Formula & Space group & Method & Result \\
\hline
Cs$_3$Tl$_2$Te$_4$ & C2/c & r2SCAN+rVV10 & thallium 6s density of states at the Fermi energy per eV per thallium atom 0.33; thallium 6p density of states at the Fermi energy per eV per thallium atom 0.078; tellurium 5s density of states at the Fermi energy per eV per tellurium atom 0.017; tellurium 5p density of states at the Fermi energy per eV per tellurium atom 0.47 \\
La3Co2Si4 & C2/m & DFT (r2SCAN) & lanthanum 5d density of states at the Fermi energy per eV per lanthanum atom 0.53; lanthanum 4f density of states at the Fermi energy per eV per lanthanum atom 0.074; cobalt 3d density of states at the Fermi energy per eV per cobalt atom 0.55; silicon 3p density of states at the Fermi energy per eV per silicon atom 0.16 \\
V2CrCoIr2Al2 & P-4m2 & DFT (r2SCAN) & vanadium 3d density of states at the Fermi energy per eV per vanadium atom 0.61; chromium 3d density of states at the Fermi energy per eV per chromium atom 0.78; cobalt 3d density of states at the Fermi energy per eV per cobalt atom 0.12; iridium 5d density of states at the Fermi energy per eV per iridium atom 0.28; aluminum 3p density of states at the Fermi energy per eV per aluminum atom 0.073 \\
Ag$_6$Se$_2$F & C2/m & DFT (r2SCAN) & silver 4d density of states at the Fermi energy per eV per silver atom 0.034; selenium 4p density of states at the Fermi energy per eV per selenium atom 0.31; fluorine 2p density of states at the Fermi energy per eV per fluorine atom 0.024 \\
PdAsTe4 & P2/m & r2SCAN+rVV10 & palladium 4d density of states at the Fermi energy per eV per palladium atom 0.24; arsenic 4s density of states at the Fermi energy per eV per arsenic atom 0.14; arsenic 4p density of states at the Fermi energy per eV per arsenic atom 0.093; tellurium 5s density of states at the Fermi energy per eV per tellurium atom 0.016; tellurium 5p density of states at the Fermi energy per eV per tellurium atom 0.63 \\
Pd$_6$Au$_5$Sb & Immm & DFT (r2SCAN) & palladium 4d density of states at the Fermi energy per eV per palladium atom 0.23; gold 5d density of states at the Fermi energy per eV per gold atom 0.095; antimony 5s density of states at the Fermi energy per eV per antimony atom 0.085; antimony 5p density of states at the Fermi energy per eV per antimony atom 0.39 \\
PdSiP & C2/m & DFT (r2SCAN) & palladium 4d density of states at the Fermi energy per eV per palladium atom 0.054; silicon 3p density of states at the Fermi energy per eV per silicon atom 0.048; phosphorus 3p density of states at the Fermi energy per eV per phosphorus atom 0.11 \\
TiTaRhIr & I$\bar{4}$m2 & DFT (r2SCAN) & titanium 3d density of states at the Fermi energy per eV per titanium atom 1.20; tantalum 5d density of states at the Fermi energy per eV per tantalum atom 0.85; rhodium 4d density of states at the Fermi energy per eV per rhodium atom 0.51; iridium 5d density of states at the Fermi energy per eV per iridium atom 0.29 \\
Sc2Mn4Co3C3 & C2/c & DFT (r2SCAN) & scandium 3d density of states at the Fermi energy per eV per scandium atom 0.16; manganese 3d density of states at the Fermi energy per eV per manganese atom 0.24; cobalt 3d density of states at the Fermi energy per eV per cobalt atom 0.53; carbon 2p density of states at the Fermi energy per eV per carbon atom 0.077 \\
TiRuO$_4$ & Cmmm & DFT (r2SCAN) & titanium 3d density of states at the Fermi energy per eV per titanium atom 0.094; ruthenium 4d density of states at the Fermi energy per eV per ruthenium atom 0.40; oxygen 2p density of states at the Fermi energy per eV per oxygen atom 0.029 \\
Y4SnPS2 & P2/m & DFT (r2SCAN) & yttrium 4d density of states at the Fermi energy per eV per yttrium atom 0.42; tin 5s density of states at the Fermi energy per eV per tin atom 0.002; tin 5p density of states at the Fermi energy per eV per tin atom 0.28; phosphorus 3p density of states at the Fermi energy per eV per phosphorus atom 0.064; sulfur 3p density of states at the Fermi energy per eV per sulfur atom 0.062 \\
Sc$_8$CAs$_3$Se$_4$ & R$\bar{3}$m & DFT (r2SCAN) & scandium 3d density of states at the Fermi energy per eV per scandium atom 0.67; carbon 2p density of states at the Fermi energy per eV per carbon atom 0.051; arsenic 4s density of states at the Fermi energy per eV per arsenic atom 0.004; arsenic 4p density of states at the Fermi energy per eV per arsenic atom 0.074; selenium 4p density of states at the Fermi energy per eV per selenium atom 0.070 \\